[r2SCAN] β-Cu2P2O7 in C2/m: shortest P–O bond length = 1.51 Å, shortest Cu–O bond length = 1.92 Å
[WC] Ti2TaSi6 in C222: E_form = -0.62 eV/atom
[HSE06] α-Zn2V2O7 in C2/c, Li on Zn's site: transition level ε(-/+) measured from the VBM = 0.75 eV, transition level ε(-/+) measured down from the CBM = 3.28 eV
[r2SCAN] Rb3BiNp2O9 in P-3m1: separation of the two highest valence bands in the VBM spin channel = 0.13 eV
[r2SCAN] KLiPuO3 in P2_1/m: CBM effective mass = 14.00 m₀
[r2SCAN] Tl2Ca2O5 in Cmcm: mean atomic volume = 14.0 Å^3/atom
[r²SCAN with HSE06's shift] amorphous Al92Y8 oxynitride with 27% N (remark: a learned potential made the glass): calculated optical band gap (Tauc) = 4.77 eV, index of refraction (n) for 633 nm light = 1.825
[r2SCAN] WCr2Pt8 in Immm: plasma frequency = 2.91 eV, root-mean-square Fermi velocity = 3.03 ×10⁵ m/s, ρ0 × λ = 20.3 ×10⁻¹⁶ Ω m², plasma frequency along the direction where it is lowest = 2.53 eV, largest intraband plasma frequency = 3.20 eV, resistivity × MFP along the best axis = 17.2 ×10⁻¹⁶ Ω m²
[r2SCAN] GdV6Sn6 in P6/mmm: square root of the per-axis mean-square displacement (MSD) of Gd at 298 K = 0.078 Å, square root of the per-axis mean-square displacement (MSD) of V at 298 K = 0.070 Å, square root of the per-axis mean-square displacement (MSD) of Sn at 298 K = 0.074 Å
[r²SCAN+rVV10] non-crystalline Si0.8Mg0.2O0.26N1.03 (remark: a learned potential made the glass): mass density = 2.959 g/cm³, elastic modulus = 204.778 GPa, mean cationic coordination number ⟨CN⟩ = 4.144, average bond length d_avg = 1.817 Å, formation energy = -1.461 eV/atom
[r2SCAN] Hf2CuAg3 in P4mm: volume-normalised absorption cross-section of a small spherical particle in water over 400–700 nm = 15 μm²/μm³, volume-normalised absorption cross-section of a small spherical particle in water over 700–1350 nm = 5.2 μm²/μm³
[HSE06] Rb2MgZr2Se6 in C2/m: calculated minimum direct band gap = 2.39 eV, calculated band-gap energy (incl. SOC) = 1.73 eV, calculated lowest direct energy gap with spin–orbit effects = 2.25 eV